Simulation summary

Formula, Symmetry, Functional, Result
MgMoN2, P63/mmc, r2SCAN, volume of the unit cell 77.12 Å³; number of formula units Z 2
Hg2GePbP4, I-4, HSE06, volume of the unit cell (Z = 2) 390.7 Å³; volume per atom 24.42 Å³
NbTaSi2C4, P3m1, LDA, volume of the unit cell 96.57 Å³; number of formula units Z 1; volume per atom 12.07 Å³
Fe2Pt2Cu3, C2/m, r2SCAN, volume of the unit cell (Z = 2) 181.4 Å³
titanium nitride (TiN), P63/mmc, SCAN+rVV10, volume of the unit cell (Z = 2) 39.14 Å³
wurtzite magnesium telluride, -, r2SCAN+D4, volume of the unit cell (Z = 2) 133.4 Å³
BaSiSe2S, Pnma, r2SCAN, volume of the unit cell 547.4 Å³; number of formula units Z 4
CrB-type YGe, -, r2SCAN, volume of the unit cell 181.8 Å³; number of formula units Z 4; volume per atom 22.73 Å³
ordered NbSe1.5S0.5, P-3m1, r2SCAN+rVV10, volume of the unit cell 257.4 Å³; number of atoms in the cell 12
Sc4Al3Ge, Pmm2, r2SCAN, volume of the unit cell (Z = 1) 164.1 Å³
SbAs7O20, P1, r2SCAN, volume of the unit cell 332.1 Å³; number of atoms in the cell 28
TaZr2C2Si, P3m1, PET-OMat-S (machine-learned potential), volume of the unit cell (Z = 2) 172.7 Å³; volume per atom 14.40 Å³
LaPt, Cmcm, PBE, volume of the unit cell (8 atoms) 204.6 Å³; volume per atom 25.58 Å³
YAuAgAl, F-43m, r2SCAN, volume of the unit cell (16 atoms) 312.4 Å³
Pa2MnSi5, Amm2, r2SCAN, volume of the unit cell 269.3 Å³; number of formula units Z 2
LiPbN, P63mc, SevenNet-l3i5 (machine-learned potential), volume of the unit cell (6 atoms) 107.1 Å³
InGaAsSb, P3m1, PBEsol, volume of the unit cell (4 atoms) 114.1 Å³
NbV3Ru4, P4/mmm, r2SCAN, volume of the unit cell 112.2 Å³; number of atoms in the cell 8
niobium pentoxide (Nb2O5), Pmmn, r2SCAN+D3(BJ), volume of the unit cell (14 atoms) 195.1 Å³
cesium tantalate (CsTaO3), Pm-3m, LDA, volume of the unit cell (5 atoms) 67.46 Å³
lithium zinc antimonide (LiZnSb), P63mc, PBE, volume of the unit cell 250.1 Å³; number of atoms in the cell 12
HfZrTiN3, P2/m, PBEsol, volume of the unit cell (Z = 2) 130.1 Å³; volume per atom 10.85 Å³
α-manganese telluride, P63/mmc, PBE, volume of the unit cell 93.83 Å³; number of formula units Z 2
K4Ti9Sb6Te6, R-3m, r2SCAN+rVV10, "volume of the unit cell (hexagonal axes, 75 atoms) 2021 Å³"
Cd8S2Se3Te3, Pmm2, SevenNet-0 (machine-learned potential), volume of the unit cell 431.6 Å³; number of formula units Z 1
Ru2NiSi6, I4/mmm, PBE, volume of the unit cell (18 atoms) 262.2 Å³; volume per atom 14.56 Å³
YInAlN3, C2/m, PET-OMAD-S (machine-learned potential), volume of the unit cell (24 atoms) 286.7 Å³; volume per atom 11.95 Å³
LiMoN2, R3m, r2SCAN, "volume of the unit cell (hexagonal axes, 12 atoms) 115.9 Å³"
HfVO4, P-4m2, PBE, volume of the unit cell 62.80 Å³; number of atoms in the cell 6
Cr6C3N, R3, r2SCAN, volume of the unit cell (hexagonal axes) 293.1 Å³; number of atoms in the cell 30
Sc2GaAlN4, P4/mmm, r2SCAN+SOC, volume of the unit cell 82.59 Å³; number of formula units Z 1; volume per atom 10.32 Å³
K3H2F, P-3m1, PBEsol, volume of the unit cell 123.8 Å³; number of atoms in the cell 6